Computed values

SnTlO3 (Pm-3m, No. 221) by G0W0@r2SCAN -> narrowing of the bands at the Fermi level by G0W0 from r2SCAN 3 %, occupied bandwidth by G0W0 from r2SCAN 9.91 eV, quasiparticle weight Z at the Fermi level by G0W0 from r2SCAN 0.57